According to r²SCAN+SOC, Sn_As in In₆P₅As in Pm (sublattice concentration 1/4) (remark: doubtful: it includes the strain energy of another functional's geometry) has a substitutional energy of 1.94 eV.
According to HSE06, Al_Ga in GaSrSiH in P3m1 (sublattice concentration 1/9) (remark: doubtful: it includes the strain energy of another functional's geometry) has a substitutional energy of -0.09 eV.